Simulation summary

trigonal Ti$_3$O(10$\bar{1}$0) on top of cubic zinc sulfide (110) was studied in r2SCAN+rVV10, where its shortest distance across equals 2.28 Å and its interface dipole equals -1.46 eV.
Within r2SCAN+rVV10, Fm-3m TaC(100) on I4/mmm Ba2ZrS4(001) is found to have a shortest distance across of 2.81 Å and an interface dipole of 0.20 eV.
cubic iron(110) on top of triclinic Fe$_3$Al$_2$Si$_3$(001) was studied in r2SCAN+rVV10, where its shortest distance across equals 2.34 Å and its interface dipole equals 0.548 eV.
Within r2SCAN+rVV10, Im-3m V(110) on I41/amd TiO2(112) is found to have a shortest distance across of 1.93 Å and an interface dipole of -0.44 eV.